Li<sub>4</sub>N<sub>4</sub>SnTi (No. 12) by TASK → directional harmonic mean hole mass ⟨1/m<sub>h</sub>*⟩⁻¹ 0.633 m0
Al<sub>2</sub>Co (No. 123) by r²SCAN → incompressibility 134 GPa
chromium niobate (CrNbO<sub>4</sub>) (No. 109) by r2SCAN+U → mean atomic volume 10.9 Å³ per atom
Ba<sub>24</sub>CrO<sub>36</sub>Sr<sub>11</sub> (No. 6) by r2SCAN0 → ρ<sub>calc</sub> 5.77 g/cm³, energy relative to competing phases 45 meV/atom
α-Bi2SeO5 (Aem2), +0.8% biaxial strain in the (100) plane by r2SCAN+D3(BJ) (remark: without LO-TO splitting) → highest Γ-point phonon frequency 817 cm-1
Y4Rh2IrCu (P4/mmm) by r²SCAN → bulk resistivity times mean free path along the axis where the product is largest 19.1 ×10⁻¹⁶ Ω m²
In<sub>2</sub>PtZr (No. 63) by r²SCAN → DOS at E<sub>F</sub> 0.33 per eV per atom
CaO<sub>4</sub>Ru (No. 88), under biaxial strain of -0.5% in the (001) plane by MACE-MPA-0 (machine-learned potential) → softest optical mode frequency at q = 0 (negative if unstable) 71.24 cm-1
CaLa<sub>2</sub>Te<sub>3</sub> (No. 164), sheared by +1.8% between the [0001] and [1-100] axes by GGA-PBEsol → softest optical mode frequency at q = 0 (negative if unstable) 71.63 cm-1
osmium oxide pentafluoride (OsOF<sub>5</sub>) (No. 33) by r2SCAN+rVV10 → O-site V<sub>zz</sub> -8.58 ×10²¹ V/m², η<sub>Q</sub>(O) 0.01, absolute value of the nuclear quadrupole coupling constant of oxygen 5.31 MHz, frequency of the uppermost O NQR line 1.59 MHz
ordered AcGa<sub>0.5</sub>Al<sub>0.5</sub>O<sub>3</sub> (No. 123) by r²SCAN → ρ<sub>calc</sub> 9.04 g/cm³, energy relative to competing phases 0 meV/atom
AsCdPSi (No. 24) by r²SCAN → Pugh's ratio B/G 1.96, P-wave velocity V<sub>P</sub> 5.27 km s⁻¹, transverse wave speed c<sub>T</sub> 2.90 km s⁻¹, average speed of sound 3.24 km s⁻¹, Debye characteristic temperature 341 K, theoretical minimum κ<sub>L</sub> 0.77 W/(m·K)
amorphous SiO2, As on O's site by HSE (remark: this method failed its lab check; a learned potential made the glass; HSE06 spreads holes too much in silica) → SD of the (+1/0) level above E<sub>V</sub> over sites 0.44 eV, SD of the (0/-1) level above E<sub>V</sub> over sites 0.10 eV
beta-cobalt sulfate, O-site P (P<sub>O</sub>) (3-fold site), substitution level 1/32 by r2SCAN+rVV10 (remark: not the ground state) → substitution energy 5.02 eV
BaTm2O4 (Pnma), at 300 K by r²SCAN → median mean free path (MFP) of heat-conducting phonons 43 nm, median group velocity v<sub>g</sub> of the heat carriers 2.5 km s⁻¹, median τ<sub>ph</sub> (heat carriers) 15 ps
Ta2NbMn3 (P4/mmm) by r²SCAN → Ta 5d partial density of states at the Fermi level per eV per Ta atom 0.13, Nb 4d partial density of states at the Fermi level per eV per Nb atom 0.17, Mn 3d partial density of states at the Fermi level per eV per Mn atom 0.23
amorphous W<sub>25</sub>O<sub>75</sub>, W-site Ce (Ce<sub>W</sub>) by HSE (remark: this method missed its lab check; a learned potential made the glass; only 3 of 6 sites gave a value) → site-to-site standard deviation of the vertical transition level (-1 → -2) relative to the valence band maximum 0.19 eV
Bi1.917Cr0.083Te3 (R-3m), random alloy by r2SCAN+rVV10 → ΔE<sub>f</sub> -0.27 eV per atom
AlMoNb<sub>2</sub> (No. 225) by HSE → mean atomic volume 16.6 Å³ per atom
FeLaSi (No. 62) by r²SCAN → 3p-projected electron count per Si site in the occupied bands 3.0, occupied Si 3p band center relative to the Fermi level -2.63 eV
ordered RhGa<sub>0.5</sub>Al<sub>0.5</sub> (No. 123) by r²SCAN → R(450 nm) 45 %, R(550 nm) 41 %, R(633 nm) 45 %, R(650 nm) 46 %
Be<sub>2</sub>CuGaS<sub>4</sub> (No. 121) by r²SCAN → softest optical mode frequency at q = 0 (negative if unstable) 125.8 cm-1, mean high-frequency relative permittivity 5.991, polarization-averaged long-wavelength refractive index 2.448, double refraction (n<sub>e</sub> − n<sub>o</sub>) 0.021
Pr<sub>0.7</sub>Al<sub>0.3</sub>O<sub>1.5</sub> deposited on 4H-SiC by r2SCAN with hybrid band edges (remark: a learned potential made the glass; 4f levels left out) → hole barrier height 1.869 eV
CrFeO<sub>8</sub>P<sub>2</sub> (No. 11) by r2SCAN+U → distance to the convex hull 17 meV/atom, ρ<sub>calc</sub> 3.73 g/cm³